Calculated properties

Mg(XeF2)2(AsF6)2 (Pbam) was studied in r²SCAN+rVV10, where its C_V at 50 K equals 124 J/(mol K), its C_V at 100 K equals 218 J/(mol K), its C_V at 200 K equals 346 J/(mol K), its C_V at 298 K equals 418 J/(mol K), its C_V at 600 K equals 491 J/(mol K) and its C_V at 1000 K equals 510 J/(mol K).
Within r²SCAN+rVV10, cubic Cs₃SbSe₃ (P2₁3) is found to have a C_V at 50 K of 112.7 J/(mol K), a C_V at 100 K of 149.1 J/(mol K), a C_V at 200 K of 167.3 J/(mol K), a C_V at 298 K of 170.8 J/(mol K), a C_V at 600 K of 173.6 J/(mol K) and a C_V at 1000 K of 174.3 J/(mol K).
monoclinic V₂(SO₄)₃ (C2/c) was studied in r²SCAN+U, where its C_V at 50 K equals 39 J/(mol K), its C_V at 100 K equals 107 J/(mol K), its C_V at 200 K equals 204 J/(mol K), its C_V at 298 K equals 267 J/(mol K), its C_V at 600 K equals 360 J/(mol K) and its C_V at 1000 K equals 398 J/(mol K).
Within r²SCAN, YCo4B (P6/mmm) is found to have a C_V at 50 K of 24.6 J/(mol K), a C_V at 100 K of 72.6 J/(mol K), a C_V at 200 K of 115.2 J/(mol K), a C_V at 298 K of 131.4 J/(mol K), a C_V at 600 K of 144.6 J/(mol K) and a C_V at 1000 K of 147.6 J/(mol K).